Calculations on the trigonal SiO₂(101̄0)/cubic ZrO₂(110) interface with r2SCAN+rVV10 yield a shortest distance across of 1.62 Å.
With r2SCAN+rVV10, we obtain for Cl₆LiNa₂Tl [R3] an electron density of states mass of 1.4 m_e, an effective density of conduction states at 300 K of 4.1e+19 per cm³, a distance to the next conduction band of 4.11 eV, a hole mass of 5.3 m_e, a hole density of states mass of 16 m_e and an effective density of valence states at 300 K of 1.6e+21 per cm³.
With r2SCAN meta-GGA, we obtain for HoPS₄ [I4₁/acd] (at 300 kelvin) a frequency below which heat is carried in 100 nm grains (50%) of 37 cm-1 and a frequency below which heat is carried in 100 nm grains (90%) of 96 cm-1.
With r2SCAN+rVV10, we obtain for InLaSe₅Sr₂ [Cmc2₁] a field gradient Vzz (La) of -1.96 ×10²¹ V/m², a field gradient's asymmetry (La) of 0.62, a quadrupole coupling size (La) of 9.77 MHz, a highest NQR line (La) of 2.01 MHz, a field gradient Vzz (In) of 11.2 ×10²¹ V/m² and a field gradient's asymmetry (In) of 0.80.
Calculations on MnFeZn4 [P4/mmm] (+1.6% uniaxial strain along [100]) with r2SCAN meta-GGA yield a lowest optical phonon at the zone centre (negative if imaginary) of 87.05 cm⁻¹.
With r2SCAN meta-GGA, we obtain for the (110) surface of GaNb₈O₄₈Sb₇Ti₈ [P1] a surface energy of 0.9 J/m2.
Calculations on β-Ga₂O₃(010) contacted by Mg₂Y with r2SCAN meta-GGA yield an interface energy of -3.18 J/m².
With r2SCAN meta-GGA, we obtain for Te₂Ti [R3̄m] a resistivity rise at 300 K of 0.35 % per K, a resistivity at 77 K of 16 μΩ cm, a resistivity of 8nm wire along best of three axes at 300 K of 83 μΩ cm, a current weighted mean free path at 300 K of 4.2 nm, a Drude lifetime at 300 K of 9.0 fs and an electronic thermal conductivity by Wiedemann Franz at 300 K of 8.1 W/(m K).
Calculations on a N atom occupying a Se lattice site (N(Se)) in Cd₄SeTe₃ [P4̄3m] with r2SCAN+rVV10 with HSE06 band edges yield a transition level above valence band (0/-1) of 0.08 eV and a transition level below conduction band (0/-1) of 1.36 eV.
Calculations on Al₂LaPd₂ [P4/nmm] with r2SCAN meta-GGA yield a plasma energy of 4.3 eV, a root mean square Fermi speed of 0.43 ×10⁶ m/s, a states of both spins at Fermi level of 0.77 per eV per atom, an electron phonon coupling lambda of 1.05, a transport electron phonon coupling of 1.00 and a phonon energy below which half of the transport coupling lies of 9.0 meV.
Calculations on IrLaSn [P6̄2m] with r2SCAN meta-GGA yield a density of 10.80 g/cm³, an energy above competing phases of -57 meV/atom, a cohesive energy of 5.66 eV/atom and a states at Fermi level of 0.70 per eV per atom.
With r2SCAN meta-GGA, we obtain for Sr2YSbO6 [R-3] a field gradient Vzz (Sb) of 0.36 ×10²¹ V/m², a field gradient's asymmetry (Sb) of 0.00, a quadrupole coupling size (Sb) of 4.67 MHz, a highest NQR line (Sb) of 1.40 MHz, a field gradient Vzz (O) of 6.58 ×10²¹ V/m² and a field gradient's asymmetry (O) of 0.26.
Calculations on B₆Ta₂Zr [P6/mmm] (temperature: 1600) with PET-MAD corrected by r2SCAN, by classical dynamics at 300 K yield a linear thermal expansion at 300 K in dynamics under a potential corrected by DFT of 8.4 10⁻⁶/K.
Calculations on Cs₂Na₂Te₄Ti [C222] with HSE06 hybrid DFT yield a theoretical least direct gap of 2.12 eV, a theoretical band gap with spin-orbit coupling of 2.03 eV and a theoretical least direct gap with spin-orbit coupling of 2.09 eV.
With BEEF-vdW, we obtain for the (010) surface of CdO₂Zn [Cmc2₁] (slab thickness = 12.6 Å) (remark: doubtful: the gap is so narrow that the bands may be crossed or inverted) a theoretical band gap of 0.1 eV.
Calculations on Ga₄Ir₂Mn [R3̄m] with r2SCAN meta-GGA yield a density of 11.25 g/cm³, an energy above competing phases of -41 meV/atom, a cohesive energy of 4.62 eV/atom and a states at Fermi level of 0.25 per eV per atom.
Calculations on Cl₆NaSrTb [P3̄1c] with r2SCAN+rVV10 shifted to the HSE06 gap yield a refractive index at long wavelengths of 1.67, an electronic permittivity of 2.80, a refractive index at 589 nm of 1.70, a birefringence at long wavelengths of 0.010, a birefringence at 589 nm of 0.011 and a Abbe number of 43.
With r2SCAN meta-GGA, we obtain for B₅BeTi₃ [Cmcm] a volume of 9 Å³/atom.
Calculations on AlO₅SbSr [C2/c] with r2SCAN meta-GGA yield an elastic constant (C46) of 28.7 GPa.
Calculations on Ba₄MgNb₂O₁₂Ti [R3̄m] with r2SCAN meta-GGA yield a volume of 13 Å³/atom.
Calculations on Ca₂MgPd₄Sn₃ [P4̄m2] with r2SCAN meta-GGA yield a plasma frequency of 4.88 eV, a rms Fermi velocity of 6.29 ×10⁵ m/s, a resistivity times mean free path of 13.5 ×10⁻¹⁶ Ω m², a lowest plasma frequency of 4.11 eV, a highest plasma frequency of 5.22 eV and a resistivity times mean free path along best axis of 11.4 ×10⁻¹⁶ Ω m².
Calculations on Ge₅KY₄ [Pmma] with r2SCAN meta-GGA yield a volume of 27 Å³/atom.
Calculations on Br₄GaIn₂K [P2/m] with r2SCAN+rVV10 yield a quadrupole coupling size (Ga) of 0.728 MHz and a highest NQR line (Ga) of 0.375 MHz.
Calculations on Cs₂Cu₃F₁₂Fe [P1] with r2SCAN+U yield a formation energy of -2.3 eV/atom.